Simulation summary

r²SCAN+D3(BJ)-ATM run on rhombohedral Cd5SeTe4 [#160] finished: heat of formation = -0.57 eV/atom